Calculated properties

* Tl2NiBr4 (P4/mmm): r2SCAN unit cell volume 239.3 Å³, number of atoms in the cell 7, volume per atom 34.18 Å³
* In5GaN6 (P3m1): LDA unit cell volume 175.2 Å³, number of formula units Z 1, volume per atom 14.60 Å³
* SnSiO4 (I-4): PBEsol unit cell volume 214.4 Å³, number of formula units Z 2, volume per atom 17.87 Å³
* Pb₄STe₂Se (I4/mmm, no. 139): MACE-MPA-0 (machine-learned potential) unit cell volume 1033 Å³, number of formula units Z 4, volume per atom 32.29 Å³
* LaSn₂Sb (P4/mmm, no. 123): HSE12s cell volume (4 atoms) 110.5 Å³
* Rb₂Cu₂SeS (P6̄m2, no. 187): r²SCAN+rVV10 volume of the conventional unit cell 145.2 Å³, number of formula units Z 1, volume per atom 24.20 Å³
* ordered In₀.₅Al₀.₅P₀.₇₅Sb₀.₂₅ (Cm, no. 8): HSE06 unit cell volume (16 atoms) 397.2 Å³
* AgCoO₂ (R3̄m, no. 166): r²SCAN+U volume of the conventional unit cell (hexagonal axes, 12 atoms) 124.0 Å³